Zn3Si2GeP6 (C2)
functional: DFT (LDA)
unit cell volume: 445.8 Å³
number of atoms in the cell: 24

Pt6CoFe (Fm-3m)
functional: HISS
unit cell volume (32 atoms): 468.1 Å³